Compound	Space group	Case	Theory	Remark	ΔE for site exchange of a nearby atom pair [eV]
SrZn(SeO3)2	P2_1/c, monoclinic	Sr–Zn antisite pair, charge: 0	DFT (r2SCAN)	-	2.12
YBO3	Cmcm	B and Y on each other's sites, charge: 0	DFT (r2SCAN)	ends as another defect, in which an exchanged atom lies far from the site that it was given	6.60
β-barium metaphosphate	-	O–P antisite pair, charge: 0	DFT (r2SCAN)	ends as another defect, in which an exchanged atom lies far from the site that it was given	7.20
CaCu4P2	P4_2/mnm, tetragonal	Ca–Cu antisite pair, charge: 0	DFT (r2SCAN)	-	3.85
monticellite (calcium magnesium orthosilicate)	-	Ca–Mg antisite pair, charge: 0	DFT (r2SCAN)	-	0.96
L12 Mn3Ge	Pm-3m, cubic	Ge–Mn antisite pair, charge: 0	DFT (r2SCAN)	-	1.11